formula, symmetry, case, method, result
monoclinic hafnium oxide, -, Sn incorporated on the Hf sublattice neighboring W incorporated on the Hf sublattice, r2SCAN, lowest energy found at a separation of 4.54 Å relative to the nearest-neighbor pair (charge state +2) 0.20 eV
4H-SiC, P63mc, "B on C's site next to vanadium (V, which isn't a vacancy) on Si's site", r2SCAN, lowest energy found at a separation of 3.15 Å relative to the nearest-neighbor pair (charge state 0) 0.29 eV; lowest energy found at a separation of 3.61 Å relative to the nearest-neighbor pair (charge state 0) 0.51 eV; lowest energy found at a separation of 4.4 Å relative to the nearest-neighbor pair (charge state 0) 0.52 eV